Calculated properties

compound & space group & method & remark & result & experiment \\
\hline
Mg4Se3S & Pm-3m, cubic & PET-OMAD-S (machine-learned potential) & - & vt (polycrystal) 3.369 km/s; θD^el 412.6 K & - \\
LuRu2P2 & I4/mmm, tetragonal & r²SCAN & - & cell volume per atom 15.2 Å^3/atom & - \\
TaVC & P3m1, trigonal & TPSS & doubtful: it includes the strain energy of another functional's geometry & E_f -0.56 eV/atom & - \\
zinc-blende BeO & - & r²SCAN & - & crystallographic density Dx 3.04 g cm⁻³; energy of cohesion 6.29 eV/atom & BeO (P63mc): density 3.01 g/cm³ (theoretical density), cohesive energy 6.12 eV per atom (heats of formation) \\